Formula & Symmetry & Theory & Remark & Result \\
\hline
Ba2Ag2ZnO2Se2 & Cmce & r2SCAN + spin-orbit coupling & - & intrinsic carrier density at 900 K 6.6e+15 per cm³ \\
BaSe2S & P-421m & r2SCAN + spin-orbit coupling & The undoped crystal's own electrons and holes change the coefficient by 10 μV/K or more up to 10¹⁸ per cm³ at 900 K, and the second set's often at heavier doping and lower temperature too. Those values hang on the gap, and on giving electrons and holes the same relaxation time. r2SCAN usually makes a gap too narrow. HSE06 gives these bands a gap of 1.86 eV & intrinsic carrier density at 600 K 6.6e+14 per cm³; intrinsic carrier density at 900 K 9e+16 per cm³ \\
SiS & Cmc2$_1$ & r2SCAN + spin-orbit coupling & The undoped crystal's own electrons and holes change the coefficient by 10 μV/K or more up to 10¹⁹ per cm³ at 600 K and up to 10¹⁹ at 900 K, and the second set's often at heavier doping and lower temperature too. Those values, of which some even have their sign reversed, hang on the gap, and on giving electrons and holes the same relaxation time. r2SCAN usually makes a gap too narrow. HSE06 gives these bands a gap of 0.83 eV & intrinsic carrier density at room temperature 1.7e+16 per cm³; intrinsic carrier density at 600 K 1.5e+18 per cm³; intrinsic carrier density at 900 K 8.6e+18 per cm³ \\
defect chalcopyrite HgGa$_2$Se$_4$ & - & r2SCAN + spin-orbit coupling & - & intrinsic carrier density at 900 K 7.7e+15 per cm³ \\
wurtzite-stannite Cu$_2$ZnSiSe$_4$ & - & HSE06 + spin-orbit coupling & - & intrinsic carrier density at 900 K 8.7e+14 per cm³ \\
Ba$_5$P$_4$ & Cmce & HSE06 + spin-orbit coupling & - & intrinsic carrier density at 900 K 3.4e+16 per cm³ \\
CaBi2Se4 & R-3m & r2SCAN + spin-orbit coupling & The undoped crystal's own electrons and holes change the coefficient by 10 μV/K or more up to 10¹⁸ per cm³ at 600 K and up to 10¹⁹ at 900 K, and the second set's often at heavier doping and lower temperature too. Those values, of which some even have their sign reversed, hang on the gap, and on giving electrons and holes the same relaxation time. r2SCAN usually makes a gap too narrow. HSE06 gives these bands a gap of 0.58 eV & intrinsic carrier density at room temperature 1.7e+15 per cm³; intrinsic carrier density at 600 K 3.4e+17 per cm³; intrinsic carrier density at 900 K 3e+18 per cm³ \\
LaZnSn & P6$_3$/mmc & HSE06 + spin-orbit coupling & - & intrinsic carrier density at room temperature 4.8e+20 per cm³; intrinsic carrier density at 600 K 5.1e+20 per cm³; intrinsic carrier density at 900 K 5.5e+20 per cm³ \\
LaPdScSe$_3$ & P2$_1$/m & r2SCAN + spin-orbit coupling & The undoped crystal's own electrons and holes change the coefficient by 10 μV/K or more up to 10²⁰ per cm³ at 300 K, up to 10²⁰ at 600 K and up to 10²⁰ at 900 K, and the second set's often at heavier doping and lower temperature too. Those values, of which some even have their sign reversed, hang on the overlap, and on giving electrons and holes the same relaxation time. r2SCAN can close a real gap. HSE06 gives these bands a gap of 0.21 eV & intrinsic carrier density at room temperature 3.1e+19 per cm³; intrinsic carrier density at 600 K 6.2e+19 per cm³; intrinsic carrier density at 900 K 1.1e+20 per cm³ \\
SrGaAlTe4 & P4/nbm & HSE06 + spin-orbit coupling & - & intrinsic carrier density at 900 K 1e+16 per cm³ \\
RhSi & Pnma & HSE06 + spin-orbit coupling & - & intrinsic carrier density at room temperature 7e+20 per cm³; intrinsic carrier density at 600 K 8.1e+20 per cm³; intrinsic carrier density at 900 K 9.9e+20 per cm³ \\
AgHg$_2$InSe$_4$ & Cm & HSE06 + spin-orbit coupling & - & intrinsic carrier density at room temperature 2.7e+16 per cm³; intrinsic carrier density at 600 K 8e+17 per cm³; intrinsic carrier density at 900 K 3.4e+18 per cm³ \\
YTa$_3$N$_6$ & P2$_1$/m & HSE06 + spin-orbit coupling & - & intrinsic carrier density at 600 K 2.3e+14 per cm³; intrinsic carrier density at 900 K 3.3e+16 per cm³ \\